Crystal & Symmetry & Functional & Remark & Result \\
\hline
manganic chloride & R-3 & HSE06 & - & net magnetic moment 4.0 μB per formula unit \\
Mo$_{3}$Ni$_{2}$O$_{12}$ & C2/c & r2SCAN+U & - & magnetic moment 0.00 μB/formula unit \\
AgF$_6$Mn & P-1, no. 2 & HSE06 & the magnetic order is undecided & magnetic moment per formula unit 2.0 μB \\
Rb$_{3}$Cs$_{8}$O$_{4}$ & P-3m1 & r2SCAN+rVV10 & - & M$_{tot}$ 0.00 μB per formula unit \\
Ce$_{4}$Te$_{3}$ & I-43d & r2SCAN+rVV10 & - & M$_{tot}$ per f.u. 0.00 Bohr magnetons \\
Al$_{2}$RhMn & P4/mmm & r2SCAN & - & total magnetic moment 2.58 μB per formula unit \\
Ga$_{3}$ZnTi$_{5}$ & P6$_{3}$/mcm & r2SCAN & - & net magnetic moment 0.00 μB per formula unit \\
Sc$_{2}$CaO & P4/nmm & r2SCAN & the magnetic order is undecided & magnetic moment per formula unit 0.5 μB \\
Ge11Si6 & Imm2 & HSE06 & - & total magnetic moment 0.00 μB per formula unit \\
UIrGe & Pnma & r2SCAN & - & total magnetic moment 0.00 μB per formula unit \\
NiBaRbO$_{3}$ & C2/m & r2SCAN+U & - & net magnetic moment 0.00 μB per formula unit \\
Y$_{5}$Sr$_{2}$As$_{5}$ & I4/mmm & r2SCAN+rVV10 & - & magnetic moment 0.83 μB/formula unit \\
CoS & P4/nmm & r2SCAN+rVV10 & - & net magnetic moment 0.5 μB per formula unit \\
Rh3Be2 & I4/mmm & r2SCAN & - & total magnetic moment per formula unit 0.00 μB \\
VLiSSe & Cm & TPSS & - & total magnetic moment 0.00 μB per formula unit \\
Fe$_{2}$KAs$_{2}$ & I4/mmm & PBE & other calculations of this phase find no net moment & magnetic moment 1.64 μB per formula unit \\
CuPd$_{5}$Re$_{2}$ & I4/mmm & PBEsol & doubtful; another spin order may be lower & M$_{tot}$ per f.u. 1.53 Bohr magnetons \\
Ir$_{2}$RhLa$_{6}$ & C2/c & r2SCAN & - & magnetic moment 0.00 μB per formula unit \\
BiEr$_{2}$Te & R-3m & r2SCAN & doubtful: the cell isn't fully relaxed; another spin order may be lower & net magnetic moment 5.31 μB/formula unit \\
divanadium pentoxide & Pnma & r2SCAN+D4 & - & total spin moment 0.00 μB per formula unit \\
Pb2BiVO6 & P4/mmm & PBEsol & not the ground state & magnetic moment 1.05 μB per formula unit \\
CuAg$_{3}$Co$_{3}$Ir & P-4m2 & LAK & another spin order may be lower & M$_{tot}$ 6.84 μB per formula unit \\
In$_{4}$Fe$_{5}$Mn & P4/mmm & r2SCAN & another spin order may be lower & magnetic moment 13.91 μB/formula unit \\
NbHfGe & I4/mmm & r2SCAN & - & magnetic moment 0.00 μB per formula unit \\
InZn$_{2}$CuSe$_{4}$ & I-4 & r2SCAN & - & magnetic moment 0.00 μB per formula unit \\
La$_{3}$AsTe$_{3}$ & R3c & r2SCAN+rVV10 & - & net moment per formula unit 0.00 μB \\
CdNbOF$_{5}$·4H$_{2}$O & P2$_{1}$ & r2SCAN+U+rVV10 & - & total magnetic moment 0.00 μB per formula unit \\
ThAcB$_{2}$C$_{2}$ & P2/m & r2SCAN & - & magnetic moment per formula unit 0.00 μB \\
NiPdFeMn & P2/m & PBEsol+SOC & not the ground state & net moment per formula unit 7.25 μB \\
MgNa$_{2}$SiO$_{4}$ & Pc & r2SCAN & - & net moment per formula unit 0.00 μB \\
Fe$_{4}$C & I4/mmm & r2SCAN & - & total spin moment per formula unit 10.55 μB \\
Heusler GaPd$_{2}$Li & - & r2SCAN & - & total spin moment 0.00 μB per formula unit \\